[r²SCAN+rVV10] LaC9 (P-62m): cell volume (40 atoms) = 449.2 Å³, volume per atom = 11.23 Å³
[GGA-PBEsol] chromium vanadium oxide (CrVO4) (Cmmm): unit cell volume (Z = 2) = 113.8 Å³, volume per atom = 9.486 Å³
[HSE] Co3GeTe4 (I-42m) (remark: doubtful): unit cell volume = 488.8 Å³, number of formula units Z = 2
[PET-MAD-S 1.6 (machine-learned potential)] CsRbBa2I6 (Pmn21): unit cell volume (20 atoms) = 975.8 Å³
[GGA-PBE] Y5Si3 (P63/mcm): volume of the conventional unit cell = 394.6 Å³, number of formula units Z = 2
[r²SCAN] kesterite-type Ag2ZnGeS4: cell volume (Z = 2) = 343.8 Å³, volume per atom = 21.49 Å³
[GGA-PBEsol] Au2ZnSiTe4 (I-42m): unit cell volume = 460.5 Å³, number of formula units Z = 2, volume per atom = 28.78 Å³
[rev-vdW-DF2] SnGeS4 (P-3m1): unit cell volume = 128.2 Å³, number of formula units Z = 1
[r²SCAN+rVV10] lanthanum manganese indium selenide (La2MnInSe5) (Cmc2_1): volume of the unit cell = 904.3 Å³, number of formula units Z = 4
[PET-OMat-S (machine-learned potential)] Mg6AlIn (P4/mmm): cell volume V = 174.5 Å³, number of atoms in the cell = 8
[r²SCAN] lithium barium selenide (Li2BaSe2) (I4/mmm): unit cell volume = 231.1 Å³, number of formula units Z = 2
[PET-OMat-S (machine-learned potential)] intermetallic Ti4RuCu (P4/mmm): unit cell volume (Z = 1) = 92.53 Å³, volume per atom = 15.42 Å³
[PET-OMat-S (machine-learned potential)] intermetallic CaZrCo10 (P6/mmm): unit cell volume (Z = 1) = 160.6 Å³, volume per atom = 13.39 Å³
[r²SCAN] K2Cu(SeO4)2·6H2O (P21/c): cell volume V = 687.0 Å³, number of formula units Z = 2
[MS1] TaZnAl2 (P4/mmm): unit cell volume (Z = 1) = 61.03 Å³
[SevenNet-l3i5 (machine-learned potential)] intermetallic LaY2Co4Sn2 (C2/m): cell volume V (18 atoms) = 359.1 Å³
[HSE] SrPtSb (P63/mmc): unit-cell volume (Z = 2) = 164.2 Å³, volume per atom = 27.36 Å³
[PET-MAD-S 1.6 (machine-learned potential)] vanadium boride (VB4) (C2/m): unit cell volume (Z = 2) = 76.48 Å³
[r²SCAN+D4] C2H5F6N2Sb (P2_1/c): volume of the conventional unit cell = 695.0 Å³, number of formula units Z = 4
[r²SCAN] BeZn2Hg2Te5 (P1): unit cell volume = 296.8 Å³, number of formula units Z = 1, volume per atom = 29.68 Å³
[PBE0] GaAl3P3Sb (P3m1): unit-cell volume = 179.6 Å³, number of atoms in the cell = 8, volume per atom = 22.45 Å³
[GFN1-xTB (tight binding)] titanium sulfide (TiS) (P-6m2): conventional cell volume (Z = 1) = 31.23 Å³
[r²SCAN+rVV10] actinium hydride (AcH3) (Fm-3m): cell volume V (Z = 4) = 194.6 Å³
[r²SCAN] Li4HgP2 (R-3m): cell volume V (hexagonal axes) = 397.0 Å³, number of atoms in the cell = 21, volume per atom = 18.91 Å³
[r²SCAN] lithium thallium iridium oxide (Li6TlIrO6) (R-3m): volume of the conventional unit cell (hexagonal axes, Z = 3) = 418.3 Å³
[GGA-PBEsol] MgB2TiO6 (R-3): volume of the unit cell (hexagonal axes) = 272.6 Å³, number of formula units Z = 3
[r²SCAN+rVV10] lutetium tin oxide (Lu2SnO4) (C2/c): unit-cell volume = 850.1 Å³, number of formula units Z = 8
[r²SCAN+rVV10] hexagonal CuS: cell volume V (12 atoms) = 198.6 Å³
[r²SCAN+U] kanonaite (MnAlSiO5): cell volume = 368.0 Å³, number of atoms in the cell = 32
[r²SCAN+rVV10] indium gallium sulfide (InGaS3) (Cmc2_1): unit cell volume = 445.8 Å³, number of formula units Z = 4, volume per atom = 22.29 Å³
[MACE-MPA-0 (machine-learned potential)] seifertite (SiO2) (Pbcn): unit cell volume = 95.23 Å³, number of atoms in the cell = 12, volume per atom = 7.936 Å³
[SCAN+rVV10] gallium aluminum nitride (GaAl4N5) (Immm): conventional cell volume = 168.0 Å³, number of atoms in the cell = 20